At the r2SCAN level, orthorhombic CrNi$_{2}$Pd$_{6}$ (#69) shows a log moment slope with log volume of 0.97 and a hydrostatic bulk modulus of 174 GPa. At the r2SCAN level, Sc6Sn2Sb (P-62m) shows a mean interband ε2 from 800 to 2500 nm of 21. At the PBEsol level, hexagonal Pt$_{5}$In (#189) shows a density of states within about 0.2 eV of the Fermi level of 1.063 states/eV per atom, a Drude plasma energy (mean over directions) of 4.696 eV, a Drude plasma energy (in the basal plane) of 4.778 eV, a Drude plasma energy (along c) of 4.526 eV, a resistivity times mean free path, ρλ (mean over directions) of 10.04 10⁻¹⁶ Ω m² and a resistivity times mean free path, ρλ (in the basal plane) of 10.25 10⁻¹⁶ Ω m². At the r2SCAN level, orthorhombic GeRuSe (#31) shows a static dielectric constant of 30.7. At the vdW-DF2 level, Ba2Au (P-3m1) (+1.5% shear strain between [11-20] and [0001]) (remark: without LO-TO splitting) shows a highest zone-center phonon frequency of 79 cm⁻¹. According to HSE06, LiRu2B2 (P4/mbm) has a calculated band gap of 0.00 eV. According to r2SCAN, tetragonal CaMg$_{3}$Pd$_{4}$ (#123) has a mean Bader basin volume (Ca) of 12.0 Å³, a mean Bader basin volume (Mg) of 5.9 Å³ and a mean Bader basin volume (Pd) of 26.8 Å³. At the PBEsol level, monoclinic In$_{2}$CuGa$_{3}$O$_{6}$ (#12) (-3% isotropic strain within the (001) plane) shows a lowest optical phonon at the zone centre (negative if imaginary) of 50.72 cm⁻¹. According to r2SCAN+U+rVV10, RbBiCoCl6 (C2) has an effective density of valence states at 300 K of 2.6e+20 per cm³, a distance to the next valence band of its spin of 0.38 eV and a distance to the valence top of the other spin of 0.17 eV. According to r2SCAN, Ba2Au3Ga4Ge (P-4m2) has a formation energy of -0.59 eV per atom. At the r2SCAN+rVV10 level, PrTe2Se (#63) (remark: metallic, and in good metals electrons carry most of the heat) shows a bulk over shear modulus of 1.82, a longitudinal sound speed of 3.51 km/s, a transverse sound speed of 1.97 km/s, a mean sound speed of 2.20 km/s, a Debye temperature of 212 K and a minimum lattice thermal conductivity of 0.44 W/(m K). At the PBEsol level, hexagonal Y$_{3}$CoScS$_{7}$ (#173) (lattice parameters set to Y$_{3}$CoAlS$_{7}$ values) shows a density of states within about 0.4 eV of the Fermi level of 0.213 states/eV per atom, a spin polarisation near the Fermi level of 49.65 % and a largest spin moment on one atom of 0.776 μB.